When rock-salt InSb is calculated with MACE-MPA-0 (machine-learned potential), the polycrystalline longitudinal sound velocity is 3.194 km s⁻¹, the speed of sound (shear waves, polycrystal) is 1.623 km s⁻¹ and the Debye temperature derived from elastic moduli is 177.1 K. Experimentally, InSb (F-43m) has a longitudinal speed of sound of 3.59 km/s (293 K) and a transverse speed of sound of 1.91 km/s (293 K). Experimentally, InSb (zincblende, F-43m) has a Debye temperature of 200 K (from elastic constants). When farringtonite-type Co₃(PO₄)₂(001) (outermost layer a half layer of Co, subsurface O, from the bulk band edges) is calculated with r²SCAN+U, the CBM depth below vacuum is 3.3 eV. We ran HSE06 with spin–orbit coupling on the ZnₓCd₁₋ₓSe (x = 0.375)–CdₓMg₁₋ₓS (x = 0.0625) heterointerface, strained to Zn₀.₆₂₅Cd₀.₃₇₅Se (001) and found that its Ec(Cd₀.₀₆₂₅Mg₀.₉₃₇₅S) - Ec(Zn₀.₃₇₅Cd₀.₆₂₅Se) is 1.15 eV, its Ev(Zn₀.₃₇₅Cd₀.₆₂₅Se) - Ev(Cd₀.₀₆₂₅Mg₀.₉₃₇₅S) is 1.36 eV, its calculated bandgap of Zn₀.₃₇₅Cd₀.₆₂₅Se is 1.60 eV and its calculated bandgap of Cd₀.₀₆₂₅Mg₀.₉₃₇₅S is 4.10 eV. We ran r2SCAN on LaInAl (P-6m2) and found that its V/N is 28 Å3/atom.